DFT results

LDA predicts that hexagonal lithium silver selenide (LiAgSe) [P63/mmc] (remark: doubtful: it relaxed to a cell whose proportions differ from the given one's by over 8%) has a cell volume V of 106.5 Å³ and a number of atoms in the cell of 6.
r2SCAN+rVV10 gives cubic Sn6SiS4O4 [F-43m] a cell volume V of 1234 Å³, a number of atoms in the cell of 60 and a volume per atom of 20.56 Å³.
PBEsol+D3(BJ) gives trigonal barium strontium silver phosphide (BaSrAg2P2) [P-3m1] a cell volume V of 136.7 Å³ and a number of atoms in the cell of 6.
GGA-PBEsol gives monoclinic intermetallic In2Sn [C2/m] a cell volume V of 311.3 Å³ and a number of atoms in the cell of 12.
r²SCAN predicts that CdMgPt2Al [I-4m2] has a cell volume V (10 atoms) of 180.4 Å³.
MACE-MPA-0 (machine-learned potential) predicts that tetragonal SrNbAsO2 [P4/mmm] has a cell volume V of 88.26 Å³ and a number of atoms in the cell of 5.
r²SCAN gives orthorhombic KNbB2O6 [Cmc21] a cell volume V (Z = 4) of 589.6 Å³.
SevenNet-0 (machine-learned potential) predicts that orthorhombic Cu2AlBS4 [Fmm2] has a cell volume V of 522.7 Å³, a number of formula units Z of 4 and a volume per atom of 16.33 Å³.
LDA predicts that 2H-BaNiO3 [P63/mmc] has a cell volume V (Z = 2) of 124.6 Å³.
GGA-PBEsol gives hexagonal intermetallic MoRuCo [P63/mmc] a cell volume V (6 atoms) of 77.07 Å³.
GGA-PBEsol predicts that rhombohedral intermetallic Au2AgZn [R-3m] has a cell volume V (hexagonal axes, 12 atoms) of 194.5 Å³.
r2SCAN+rVV10 gives trigonal tin sulfide (Sn2S3) [P-3m1] a cell volume V (5 atoms) of 115.8 Å³.
r²SCAN predicts that hexagonal sodium calcium gallium phosphide (Na3Ca3GaP4) [P63mc] has a cell volume V (Z = 2) of 508.6 Å³.
mBEEF predicts that tetragonal titanium niobium silicide (Ti2NbSi2) [P4/mbm] has a cell volume V of 151.9 Å³ and a number of atoms in the cell of 10.
MACE-MPA-0 (machine-learned potential) gives hexagonal cesium lithium molybdenum oxide (CsLiMoO4) [P63] a cell volume V of 285.5 Å³ and a number of atoms in the cell of 14.
r²SCAN predicts that Cs3NiCoO5 [P21/m] has a cell volume V (20 atoms) of 458.0 Å³.
GGA-PBEsol predicts that rhombohedral yttrium titanium nitride (Y5Ti3N8) [R-3m] has a cell volume V (hexagonal axes, 48 atoms) of 583.5 Å³.
vdW-DF-cx gives ZrIrCuZn [I-4m2] a cell volume V (8 atoms) of 120.0 Å³.
r²SCAN gives KAlTiO4 [P63] a cell volume V of 895.4 Å³, a number of formula units Z of 8 and a volume per atom of 15.99 Å³.
GGA-PBEsol predicts that monoclinic Ga2AlInAs3Sb [Cm] has a cell volume V of 406.6 Å³ and a number of formula units Z of 2.
r2SCAN+D3(BJ) gives monoclinic C30H18 [C2/c] a cell volume V (192 atoms) of 1914 Å³ and a volume per atom of 9.968 Å³.
r²SCAN gives UCoGa5 [P4/mmm] a cell volume V (7 atoms) of 120.0 Å³.
r²SCAN predicts that tetragonal intermetallic NiCu2Hg [P4/mmm] has a cell volume V (Z = 1) of 53.32 Å³.
PET-MAD-S 1.6 (machine-learned potential) gives monoclinic intermetallic W16AgAu [C2/m] a cell volume V (36 atoms) of 580.1 Å³.
LDA gives tetragonal strontium titanium niobium oxide (Sr2TiNbO6) [I4/m] a cell volume V of 240.1 Å³ and a number of formula units Z of 2.
r²SCAN predicts that Eu3VO5(OH)3 [P21/m] has a cell volume V of 348.3 Å³, a number of atoms in the cell of 30 and a volume per atom of 11.61 Å³.
GGA-PBEsol predicts that GdGa3O6 [R3] has a cell volume V (hexagonal axes, 30 atoms) of 321.8 Å³ and a volume per atom of 10.73 Å³.
r2SCAN0 gives HgCdSBr [Cmmm] a cell volume V (32 atoms) of 885.1 Å³.
LAK predicts that tetragonal intermetallic Rh3CuAl4 [P4/mmm] has a cell volume V of 108.1 Å³, a number of formula units Z of 1 and a volume per atom of 13.52 Å³.
r2SCAN0 gives tetragonal cadmium magnesium oxide (CdMg4O5) [I-4m2] a cell volume V of 248.7 Å³ and a number of atoms in the cell of 20.
r²SCAN gives trigonal cesium lead gallium chloride (CsPbGaCl6) [P312] a cell volume V (Z = 1) of 318.3 Å³.
Stillinger-Weber (force field) gives Hg3SeTe2 [P3m1] a cell volume V of 190.6 Å³ and a number of formula units Z of 1.